Computed values

formula  space group  method  result  measured
ZnNi2IrO6  R3  r²SCAN+U  energy above hull 50 meV/atom; density 7.65 g/cm³; formation energy with spin-orbit coupling -1.155 eV/atom  -
rhombohedral Pb3Bi2Te6  R-3m  r²SCAN+rVV10  energy above hull 4 meV/atom; cohesive energy 3.06 eV/atom; density 7.89 g/cm³; formation energy with spin-orbit coupling -0.303 eV/atom  -
tetragonal NaRuBr6  P42/m  r²SCAN+rVV10  energy above hull 23 meV/atom; cohesive energy 2.73 eV/atom; density 4.40 g/cm³  -
monoclinic K2Ag2PuS4  C2/m  DFT-r2SCAN  energy above hull 0.0 meV/atom; cohesive energy 3.73 eV/atom; density 5.05 g/cm³; formation energy with spin-orbit coupling -1.236 eV/atom  -
rhombohedral Rb4MnF6  R-3c  r²SCAN+U  energy above hull 16 meV/atom; density 3.97 g/cm³  -
CoIn2O4  Fd-3m  r²SCAN+U  energy above hull 30 meV/atom; density 6.53 g/cm³  -
monoclinic libethenite (copper hydroxide phosphate)  -  DFT-r2SCAN  energy above hull 3 meV/atom; cohesive energy 4.55 eV/atom; density 4.01 g/cm³  Cu2(PO4)(OH) (libethenite, Pnnm): density = 3.93 g/cm³ (single crystal, calculated from unit cell, X-ray)
tetragonal Sr2CrZrO6  I4/m  r²SCAN+U  energy above hull 25 meV/atom; density 5.51 g/cm³  -